At the r2SCAN and r2SCAN+rVV10 level, Cl8Hg2PdRb2 (space group C2/m) shows a maximum polar LO phonon wavenumber of 345 cm-1.
At the r2SCAN and r2SCAN+rVV10 level, AgIn3Se5 (space group P1) shows a maximum polar LO phonon wavenumber of 243 cm-1.
According to DFT-r2SCAN, cubic Na2S has a maximum polar LO phonon wavenumber of 296 cm-1.
At the r2SCAN+U and HSE06 level, Mn3Cr2Si3O12 (space group Ia-3d) shows a maximum polar LO phonon wavenumber of 1002 cm-1.
According to r2SCAN+U and HSE06, BaVF5 (space group C2/c) has a maximum polar LO phonon wavenumber of 671 cm-1.
According to DFT-r2SCAN, CuLaOTe (space group P4/nmm) has a maximum polar LO phonon wavenumber of 511 cm-1.
According to r2SCAN+U and HSE06, double perovskite NiO6Sr2U has a maximum polar LO phonon wavenumber of 692 cm-1.
According to PBEsol+U, LaO6RhSb (space group P312) has a maximum polar LO phonon wavenumber of 668 cm-1.
At the r2SCAN+rVV10 and HSE06 level, Cu4Ge3SiO12 (space group Pmm2) shows a maximum polar LO phonon wavenumber of 1054 cm-1.
At the r2SCAN and r2SCAN+rVV10 level, AgBi2O3F (space group P21/m) shows a maximum polar LO phonon wavenumber of 586 cm-1.
At the DFT-r2SCAN level, CuKNd2S4 (space group Cmcm) shows a maximum polar LO phonon wavenumber of 326 cm-1.
According to r2SCAN+U and HSE06, As2FeInO8 (space group I-4m2) has a maximum polar LO phonon wavenumber of 951 cm-1.
At the DFT-r2SCAN level, BiIn3O8Sr2 (space group R3m) shows a maximum polar LO phonon wavenumber of 595 cm-1.
At the r2SCAN+U and HSE06 level, NiO6Si2Zn (space group C2/c) shows a maximum polar LO phonon wavenumber of 1129 cm-1.
According to DFT-r2SCAN, InNaO2 (space group R-3m) has a maximum polar LO phonon wavenumber of 552 cm-1.
At the DFT-r2SCAN level, AlIn2N3 (space group Cmc21) shows a maximum polar LO phonon wavenumber of 753 cm-1.
According to r2SCAN+U and HSE06, UMo5O16 (space group P2) has a maximum polar LO phonon wavenumber of 1023 cm-1.
At the r2SCAN+U and HSE06 level, Ruddlesden–Popper F4K2Ni shows a maximum polar LO phonon wavenumber of 512 cm-1.
According to r2SCAN and HSE06, O5RuS (space group C2/c) has a maximum polar LO phonon wavenumber of 1210 cm-1.
According to DFT-r2SCAN, Bi6Ca4O13 (space group Amm2) has a maximum polar LO phonon wavenumber of 715 cm-1.
According to r2SCAN+U and HSE06, ZnMnSnF6 (space group P-31c) has a maximum polar LO phonon wavenumber of 451 cm-1.
At the DFT-PBEsol level, AlGdO3 perovskite (space group Pnma) shows a maximum polar LO phonon wavenumber of 725 cm-1.
At the r2SCAN and r2SCAN+rVV10 level, Bi2Ca2SSr2 (space group I4/mmm) shows a maximum polar LO phonon wavenumber of 415 cm-1.
According to r2SCAN+U and HSE06, NiO6V2 (space group C2/c) has a maximum polar LO phonon wavenumber of 1044 cm-1.